Calculated properties

monoclinic La2RhGa2 in C2/m by r²SCAN -> elastic tensor component C44 27.3 GPa, elastic tensor component C55 35.0 GPa, elastic tensor component C66 13.6 GPa, elastic tensor component C15 -2.3 GPa, elastic tensor component C25 -3.7 GPa, elastic tensor component C35 -10.5 GPa
orthorhombic Hf2Rh3Ir3 in Pmmm by r²SCAN -> elastic tensor component C11 406 GPa, elastic tensor component C12 216 GPa, elastic tensor component C13 190 GPa, elastic tensor component C22 395 GPa, elastic tensor component C23 201 GPa, elastic tensor component C33 409 GPa
tetragonal Sc5Mg2Ni2Rh in P4/mbm by r²SCAN -> elastic tensor component C11 114 GPa, elastic tensor component C12 70.2 GPa, elastic tensor component C13 65.1 GPa, elastic tensor component C33 138 GPa, elastic tensor component C44 37.6 GPa, elastic tensor component C66 31.2 GPa
monoclinic Ho2Mo2C3 in C2/m by r²SCAN -> elastic tensor component C44 106 GPa, elastic tensor component C55 113 GPa, elastic tensor component C66 119 GPa, elastic tensor component C15 25.7 GPa, elastic tensor component C25 3.3 GPa, elastic tensor component C35 52.4 GPa
rhombohedral La3RhO6 in R-3 by r²SCAN -> elastic tensor component C15 5.5 GPa
monoclinic ordered MgIn0.5Al0.5F4 in C2/m by r²SCAN -> elastic tensor component C46 -1.0 GPa
monoclinic Zr3CS3 in P21/m by r²SCAN -> elastic tensor component C11 168 GPa, elastic tensor component C12 60.0 GPa, elastic tensor component C13 30.0 GPa, elastic tensor component C22 230 GPa, elastic tensor component C23 29.7 GPa, elastic tensor component C33 201 GPa
triclinic CaAs2P in P-1 by r²SCAN -> elastic tensor component C11 78.2 GPa, elastic tensor component C12 23.6 GPa, elastic tensor component C13 23.3 GPa, elastic tensor component C22 114 GPa, elastic tensor component C23 27.3 GPa, elastic tensor component C33 105 GPa